Calculated properties

Compound	Space group	Method	Result
Hg19Rb5	I4/m, tetragonal	r2SCAN	volume of the unit cell (48 atoms) 1510 Å³
zirconium oxide	Pbca, orthorhombic	r2SCAN	volume of the unit cell 320.4 Å³; number of formula units Z 8
strontium metaniobate	C2/m, monoclinic	PET-MAD-S 1.6 (machine-learned potential)	volume of the unit cell 264.3 Å³; number of atoms in the cell 18; volume per atom 14.68 Å³
Rh3Si	I4/mcm, tetragonal	MACE-MPA-0 (machine-learned potential)	volume of the unit cell 219.0 Å³; number of atoms in the cell 16